Simulation summary

Formula	Symmetry	Method	Remark	Result
orthorhombic Pt-Cu compound PtCu₅	Cmmm	r2SCAN	-	cell volume 146.4 Å³; number of atoms in the cell 12; volume per atom 12.20 Å³
rhombohedral Cd₂PF	R3̄m	PBEsol	-	conventional cell volume (hexagonal axes) 211.3 Å³; number of atoms in the cell 12
SnSi6C4Ge3	R3m	GFN1-xTB (tight binding)	doubtful: it relaxed to a cell whose proportions differ from the given one's by over 8%	unit cell volume (hexagonal axes) 667.3 Å³; number of formula units Z 3; volume per atom 15.89 Å³
tetragonal Zr-Ir-Pt-Al compound Zr₂Ir₉Pt₄Al₅	P4/mmm	r2SCAN	-	volume of the conventional unit cell 292.8 Å³; number of atoms in the cell 20
orthorhombic strontium manganese oxide (SrMnO₂)	Pnma	r2SCAN+U	-	unit cell volume (Z = 4) 221.4 Å³
Be2PtO3	P42/mmc	r2SCAN	-	unit-cell volume (Z = 2) 105.1 Å³
cubic Ni-Au-Sn compound Ni₂AuSn	Fm3̄m	r2SCAN	-	conventional cell volume (Z = 4) 230.9 Å³
tetragonal silver antimonide (Ag₃Sb)	I4/mmm	r2SCAN+rVV10	-	unit cell volume (8 atoms) 152.7 Å³
monoclinic gallium bismuth sulfide (GaBiS₃)	P2₁/m	vdW-DF3-opt1	doubtful: it relaxed to a cell whose proportions differ from the given one's by over 8%	unit-cell volume 233.7 Å³; number of formula units Z 2; volume per atom 23.37 Å³
CoPt3Ni4	P4/mmm	PBEsol	-	volume of the conventional unit cell 98.38 Å³; number of atoms in the cell 8
GeSbTe	P-3m1	r2SCAN+rVV10	-	volume of the conventional unit cell (6 atoms) 179.0 Å³
rhombohedral SrBiFeTiO₆	R3	PBEsol	not the ground state	volume of the conventional unit cell (hexagonal axes, 30 atoms) 364.5 Å³
ScInO3	P63/mmc	MACE-MPA-0 (machine-learned potential)	-	cell volume (10 atoms) 131.8 Å³
LaIrSiO	P4/nmm	HSE06	-	cell volume (Z = 2) 131.0 Å³; volume per atom 16.37 Å³
tetragonal La-Pd-Sn compound LaPdSn₃	I4mm	r2SCAN+rVV10	-	unit cell volume (Z = 2) 253.5 Å³
Pt6Si5	P21/m	r2SCAN	-	volume of the unit cell 336.6 Å³; number of formula units Z 2